Simulation summary

Boltzmann equation in r²SCAN+U predicts that BaSrCu12O8 (space group P3121) (temperature: 300) has a mean fractional linewidth ⟨Γ/ω⟩ at T = 300 K from the r2SCAN+U phonon Boltzmann equation of 3.39 % and an off-diagonal share of the phonon thermal conductivity at 300 K in an r2SCAN+U BTE calculation of 55.19 %.
r²SCAN+rVV10 predicts that Cl₂OOs (space group Immm) has a dE_g/dP of -18.9 meV/GPa, a calculated change in band gap per unit volumetric strain of 0.57 eV, a calculated direct-gap volume deformation potential a_V of 0.52 eV, a logarithmic volume derivative of the magnetic moment of 0.27 and a bulk modulus −V(∂P/∂V) of 30.3 GPa.
r²SCAN predicts that Sr2MgAu3Ga4 (space group P-4m2) has an interband contribution to ε_2 at 3 eV of 7.3 and an interband contribution to ε_2 at 5 eV of 5.5.
r²SCAN gives K₂MoO₃S (space group C2/m) an electron effective mass along the b axis of 3.6 m_e, an effective electron mass at 10° to the ab-plane normal of 7.8 m_e and an electron mass 10° off the a-axis of 16 m_e.
r²SCAN+U gives FeLi₃Na₂O₄ (space group Pnnm) a hole eff. mass (b direction) of 3.0 m_e, a c-axis hole effective mass of 4.3 m_e and an effective hole mass parallel to a of 47 m_e.
r²SCAN predicts that a (100) slab of CrCs₂O₄ (space group Pnma) (top layer Cs, then 2 O, O, Cr and O) has a calculated E_g(surface) of 2.86 eV.
r²SCAN predicts that a (100) slab of Ca₂NiRhSn₄ (space group Amm2) (top layer Sn, then CaRh) has a vacuum work function of 4.1 eV.
r²SCAN+rVV10 predicts that Cs₂Pb₂S₂Se (space group C2/m) has a zz component of the Se electric-field-gradient tensor in its principal axis system of 34.3 ×10²¹ V/m², an asymmetry parameter of the electric field gradient at Se of 0.26, a zz component of the S electric-field-gradient tensor in its principal axis system of -6.87 ×10²¹ V/m², an asymmetry parameter of the electric field gradient at S of 0.86, a S quadrupolar coupling magnitude of 11.5 MHz and a S NQR frequency ν_NQR (highest line) of 6.44 MHz.